monoclinic Hf2Ta3Bi4 in Cm, #8 (same cell size and shape as Hf2Ta3Sb4) was studied in WC, where its density of states within about 0.2 eV of the Fermi level equals 0.592 states/eV per atom.

tetragonal Ti3Mo5 in P4/mmm, #123 ((110)-plane biaxial strain: +2.4%) was studied in DFT (PBEsol), where its density of states within about 0.2 eV of the Fermi level equals 1.043 states/eV per atom and its mean in-plane stress, positive in tension equals 5.584 GPa.

Hf3CuAl3Si2 in P-62m was studied in HISS, where its density of states within about 0.2 eV of the Fermi level equals 0.199 states/eV per atom.

hexagonal Ti2Sn in P63/mmc, #194 was studied in WC (remark: doubtful: the average over energy may be far from the value at the Fermi level itself, and can even change the other way), where its density of states within about 0.2 eV of the Fermi level equals 0.609 states/eV per atom.

L12 CrPt3 ((110)-plane biaxial strain: +1.5%) was studied in MS2, where its density of states within about 0.2 eV of the Fermi level equals 1.046 states/eV per atom, its mean Fermi velocity equals 2.958 10⁵ m/s, its spin polarisation near the Fermi level equals 48.49 %, its largest spin moment on one atom equals 2.816 μB, its energy relative to the unstrained cell equals 10.05 meV/atom and its mean in-plane stress, positive in tension equals 6.989 GPa. In experiments on unstrained CrPt3 (Pm-3m), the ordered moment is 2.22 μB (for Cr, 300 K, ordered alloy).

Within DFT (PBEsol), triclinic TiNbMoAl2 in P-1, #2 (uniaxial strain ε = -1% along [001]) is found to have a density of states within about 0.2 eV of the Fermi level of 0.763 states/eV per atom, an energy relative to the unstrained cell of 0.761 meV/atom and a uniaxial stress, positive in tension of -1.453 GPa.

Within DFT (PBEsol), rhombohedral Al2SbBi in R-3m, #166 is found to have a density of states within about 0.2 eV of the Fermi level of 0.513 states/eV per atom and a mean Fermi velocity of 8.246 10⁵ m/s.

Within DFT-LDA, rhombohedral ThBi in R-3m, #166 (uniaxial strain ε = -2% along [0001]) is found to have a density of states within about 0.2 eV of the Fermi level of 1.172 states/eV per atom and a mean Fermi velocity of 4.921 10⁵ m/s.

Within DFT (r2SCAN), a (110)-oriented film of RhNiAl2 (≈12 Å thick, Al → Ga substitution at the outermost Al sites) is found to have a density of states within about 0.2 eV of the Fermi level of 0.501 states/eV per atom.

Within PBEsol+SOC, HfWTi2Si4 in Pmm2 is found to have a density of states within about 0.2 eV of the Fermi level of 0.522 states/eV per atom.

Within HSE03, tetragonal TlAu2Sb in P4/mmm, #123 is found to have a density of states within about 0.2 eV of the Fermi level of 0.383 states/eV per atom and a mean Fermi velocity of 10.43 10⁵ m/s.

Within DFT (PBEsol), rhombohedral Ta2Nb3V in R-3m, #166 is found to have a density of states within about 0.2 eV of the Fermi level of 0.922 states/eV per atom.

orthorhombic NiCu in Pmma, #51 was studied in PBEsol+SOC, where its density of states within about 0.2 eV of the Fermi level equals 1.254 states/eV per atom.

tetragonal TaIrNi2 in P4/mmm, #123 (same cell size and shape as TaCoNi2) was studied in r2SCAN+SOC, where its density of states within about 0.2 eV of the Fermi level equals 0.253 states/eV per atom and its largest spin moment on one atom equals 0.002 μB.

Within HSE03, monoclinic TaNiSi in C2/m, #12 is found to have a density of states within about 0.2 eV of the Fermi level of 0.355 states/eV per atom.

Within mBEEF, orthorhombic Ti2W2Co2NiPt in Cmmm, #65 ((001)-plane biaxial strain: +1%) is found to have a density of states within about 0.2 eV of the Fermi level of 0.879 states/eV per atom.

Within optPBE-vdW, hexagonal CaAuSi in P-6m2, #187 is found to have a density of states within about 0.2 eV of the Fermi level of 0.412 states/eV per atom and a mean Fermi velocity of 6.311 10⁵ m/s.

Within r2SCAN+SOC, cubic CuZnGe in F-43m, #216 (same cell size and shape as AuZnGe) is found to have a density of states within about 0.2 eV of the Fermi level of 0.352 states/eV per atom and a mean Fermi velocity of 10.26 10⁵ m/s.

MgLaPd2Al in I-4m2 was studied in PBEsol+SOC, where its density of states within about 0.2 eV of the Fermi level equals 0.569 states/eV per atom.

Within DFT (PBEsol), cubic V3Fe in Pm-3n, #223 ((001)-plane biaxial strain: -0.75%) is found to have a density of states within about 0.2 eV of the Fermi level of 0.780 states/eV per atom, an energy relative to the unstrained cell of 2.117 meV/atom and a mean in-plane stress, positive in tension of -3.825 GPa.

Within DFT (PBEsol), tetragonal Ba2Ag in I4/mmm, #139 is found to have a density of states within about 0.2 eV of the Fermi level of 0.934 states/eV per atom, a mean Fermi velocity of 3.870 10⁵ m/s, a shear modulus (Hill average) of 10.37 GPa, a Young's modulus (Hill average) of 25.95 GPa, an elastic constant C11 of 37.21 GPa and an elastic constant C12 of 10.05 GPa.

Within PBEsol+SOC, tetragonal Mn7Cr in I4/mmm, #139 (remark: doubtful) is found to have a density of states within about 0.2 eV of the Fermi level of 1.942 states/eV per atom, a largest spin moment on one atom of 2.406 μB and a largest orbital moment on one atom, in size of 0.019 μB.

Within DFT (PBEsol), tetragonal Au3Cu4Si in P4/mmm, #123 (at a pressure of 3 GPa) is found to have a density of states within about 0.2 eV of the Fermi level of 0.297 states/eV per atom.

Within DFT (PBEsol), Sr2Fe3O5 in Immm (on the lattice of Sr2Cu3O5) is found to have a density of states within about 0.2 eV of the Fermi level of 0.419 states/eV per atom, a spin polarisation near the Fermi level of -68.95 % and a largest spin moment on one atom of 3.383 μB.

The (11-20) surface of BaPd2Au in R-3m (4.6 Å film) was studied in DFT (PBEsol), where its density of states within about 0.2 eV of the Fermi level equals 0.531 states/eV per atom.

tetragonal RuIrAu2 in I-4m2, #119 was studied in DFT (PBEsol), where its density of states within about 0.2 eV of the Fermi level equals 1.224 states/eV per atom, its mean Fermi velocity equals 2.690 10⁵ m/s, its shear modulus (Hill average) equals 74.63 GPa, its Young's modulus (Hill average) equals 204.4 GPa, its elastic constant C11 equals 328.8 GPa and its elastic constant C12 equals 233.4 GPa.

hexagonal ScPt2Zn3 in P6/mmm, #191 (+1% (0001) biaxial strain, out-of-plane dimension fixed) was studied in DFT (r2SCAN), where its density of states within about 0.2 eV of the Fermi level equals 0.537 states/eV per atom, its energy relative to the unstrained cell equals 3.061 meV/atom and its mean in-plane stress, positive in tension equals 2.932 GPa.

Pd2AuZn3 in P4/mmm (at 10 GPa) was studied in OFR2, where its density of states within about 0.2 eV of the Fermi level equals 0.257 states/eV per atom.

Within DFT (PBEsol), tetragonal Ir2AgZn5 in I4/mmm, #139 is found to have a density of states within about 0.2 eV of the Fermi level of 0.373 states/eV per atom.

tetragonal Sc2HfTiRu2Co2 in P4mm, #99 (sheared by +3.38% between the [001] and [110] axes) was studied in MGGAC, where its density of states within about 0.2 eV of the Fermi level equals 0.386 states/eV per atom, its spin polarisation near the Fermi level equals 38.63 % and its largest spin moment on one atom equals 1.307 μB.

Sc2CoAl4Ge2 in I4/mmm (-1.2% biaxial strain in the (100) plane) was studied in hybrid DFT (HSE06), where its density of states within about 0.2 eV of the Fermi level equals 0.191 states/eV per atom, its energy relative to the unstrained cell equals 3.756 meV/atom and its mean in-plane stress, positive in tension equals -3.088 GPa.

ZrTaCr2C4 in R-3m was studied in DFT (PBEsol), where its density of states within about 0.2 eV of the Fermi level equals 0.692 states/eV per atom, its spin polarisation near the Fermi level equals 45.91 % and its largest spin moment on one atom equals 1.545 μB.